Simulation summary

Within r2SCAN, Pt3Rh3Hf2 (Pmmm) is found to have a shortest Hf–Rh distance of 2.76 Å, a shortest Rh–Pt distance of 2.77 Å and a nearest-neighbour Pt–Pt distance of 2.79 Å. PtKRbS2 (Imm2) was studied in r²SCAN+rVV10 shifted to the HSE06 gap, where its calculated absorption onset relative to the band gap equals 0.72 eV, its photon energy at which the direct absorption coefficient reaches 10 μm⁻¹ equals 3.53 eV, its 589 nm absorption coefficient due to k-conserving transitions equals 0.00 per μm and its theoretical maximum power conversion efficiency of a 0.5 μm thick solar cell from direct absorption equals 2.3 %. NiCoTe2 (P-4m2) was studied in r²SCAN+rVV10, where its N(EF) with SOC equals 0.61 per eV per atom. CoY4B14 (P4/mnc) was studied in r2SCAN, where its nearest-neighbour B–B distance equals 1.68 Å, its shortest Co–B distance equals 2.15 Å and its shortest Y–B distance equals 2.65 Å.